DFT results

Within r²SCAN+rVV10, hexagonal yttrium nickel telluride Y$_6$NiTe$_2$ (space group P$\bar{6}$2m, #189) is found to have a unit cell volume of 238.0 Å³, a number of formula units Z of 1 and a volume per atom of 26.44 Å³. monoclinic scandium gallium aluminum nitride Sc$_3$Ga$_3$AlN$_7$ (space group Cm, #8) was studied in PET-MAD-S 1.6 (machine-learned potential), where its unit cell volume equals 283.7 Å³ and its number of formula units Z equals 2. tetragonal Mg2 N4 Si1 Sn1 (space group I$\bar{4}$, #82) was studied in MACE-MPA-0+D3(BJ) (machine-learned potential), where its unit cell volume equals 196.8 Å³ and its number of formula units Z equals 2. SbNO (space group I212121) was studied in r²SCAN+D3(BJ), where its unit cell volume (Z = 4) equals 231.1 Å³ and its volume per atom equals 19.26 Å³. monoclinic thallium chromium chloride TlCrCl$_3$ (space group Cc, #9) was studied in r²SCAN+U+rVV10, where its unit cell volume (40 atoms) equals 988.8 Å³. tetragonal niobium monoxide (space group I$\bar{4}$m2, #119) was studied in r²SCAN (remark: doubtful), where its unit cell volume (4 atoms) equals 50.41 Å³. Within r²SCAN+rVV10, Sr3TeS2 (space group P-3m1) is found to have a unit cell volume (Z = 1) of 181.4 Å³. RbK2YI6 (space group R-3, rhombohedral) was studied in r²SCAN, where its unit cell volume (hexagonal axes) equals 1499 Å³ and its number of formula units Z equals 3. Within r²SCAN, rhombohedral Al3 Ge2 Sb3 (space group R3m, #160) is found to have a unit cell volume (hexagonal axes) of 670.6 Å³ and a number of atoms in the cell of 24. GeHf5N8 (space group I-4) was studied in PW91, where its unit cell volume equals 371.1 Å³, its number of atoms in the cell equals 28 and its volume per atom equals 13.25 Å³. Within SevenNet-l3i5 (machine-learned potential), HfTiN2 (space group Pmmn) is found to have a unit cell volume (8 atoms) of 85.95 Å³. Within GGA-PBEsol, orthorhombic Ti$_6$MnCo intermetallic (space group Pmmm, #47) is found to have a unit cell volume (Z = 1) of 115.9 Å³ and a volume per atom of 14.49 Å³.